Computed values

| crystal | symmetry | functional | result |
|---|---|---|---|
| C18H18N4NiO6 | #2 | r2SCAN+rVV10 | nickel electric field gradient (V_zz) -5.34 ×10²¹ V/m²; Ni-site field-gradient asymmetry parameter 0.54; absolute value of eQV_zz/h at the nickel nucleus 20.9 MHz; highest pure quadrupole resonance frequency of nickel 11.0 MHz |
| TiAuZnGa | #47 | GGA-PBEsol | lowest optical phonon frequency at Γ (imaginary shown as negative) 92.23 cm^-1 |